DFT results

Br$_{7}$STa$_{3}$ [Cm, no. 8] | r²SCAN + SOC (remark: The undoped crystal's own electrons and holes change the coefficient by 10 μV/K or more up to 10¹⁸ per cm³ at 600 K and up to 10¹⁹ at 900 K, and the second set's often at heavier doping and lower temperature too. Those values, of which some even have their sign reversed, hang on the gap, and on giving electrons and holes the same relaxation time. r2SCAN usually makes a gap too narrow. HSE06 gives these bands a gap of 1.58 eV; The holes are so heavy that they may hop rather than move in bands, which the calculation assumes) | intrinsic electron or hole concentration at 600 K 8.2e+16 cm^-3 | intrinsic electron or hole concentration at 900 K 3.5e+18 cm^-3
Ba$_{2}$Bi$_{2}$Ca [Cmc2$_{1}$, no. 36] | HSE06 + SOC | intrinsic electron or hole concentration at 600 K 3.8e+15 cm^-3 | intrinsic electron or hole concentration at 900 K 1.8e+17 cm^-3
Cu$_{2}$Mg$_{2}$Sb$_{4}$Sr$_{3}$ [P$\bar{3}$m1, no. 164] | r²SCAN + SOC (remark: The undoped crystal's own electrons and holes change the coefficient by 10 μV/K or more up to 10¹⁸ per cm³ at 600 K and up to 10¹⁹ at 900 K, and the second set's often at heavier doping and lower temperature too. Those values hang on the gap, and on giving electrons and holes the same relaxation time. r2SCAN usually makes a gap too narrow. HSE06 gives these bands a gap of 0.60 eV) | intrinsic electron or hole concentration at 300 K 1.5e+16 cm^-3 | intrinsic electron or hole concentration at 600 K 1.3e+18 cm^-3 | intrinsic electron or hole concentration at 900 K 8.1e+18 cm^-3
Y2ZnSe4 [Fd-3m] | HSE06 + SOC | intrinsic electron or hole concentration at 600 K 3.7e+15 cm^-3 | intrinsic electron or hole concentration at 900 K 1.4e+17 cm^-3
AlGeSm [I4$_{1}$md, no. 109] | HSE06 hybrid DFT | intrinsic electron or hole concentration at 300 K 4e+19 cm^-3 | intrinsic electron or hole concentration at 600 K 8.5e+19 cm^-3 | intrinsic electron or hole concentration at 900 K 1.7e+20 cm^-3
BaCuAs [P63/mmc] | HSE06 + SOC | intrinsic electron or hole concentration at 300 K 8.6e+17 cm^-3 | intrinsic electron or hole concentration at 600 K 7.6e+18 cm^-3 | intrinsic electron or hole concentration at 900 K 2.3e+19 cm^-3
CaCdGe [P$\bar{6}$2m, no. 189] | HSE06 + SOC | intrinsic electron or hole concentration at 300 K 4.4e+19 cm^-3 | intrinsic electron or hole concentration at 600 K 6.1e+19 cm^-3 | intrinsic electron or hole concentration at 900 K 9.5e+19 cm^-3
Cd$_{2}$SSe [I$\bar{4}$2d, no. 122] | r²SCAN + SOC | intrinsic electron or hole concentration at 900 K 1.4e+16 cm^-3
BaAgBiTe3 [P21/m] | HSE06 + SOC | intrinsic electron or hole concentration at 300 K 1e+15 cm^-3 | intrinsic electron or hole concentration at 600 K 4.8e+17 cm^-3 | intrinsic electron or hole concentration at 900 K 4.7e+18 cm^-3